trigonal lanthanum trifluoride, ion: F, by: vacancy; the learned potential PET-MAD (on structures that it relaxed and DFT didn't); migration barrier for F by vacancies, by a learned potential 0.27 eV; migration barrier for F by vacancies in all three directions, by a learned potential 0.30 eV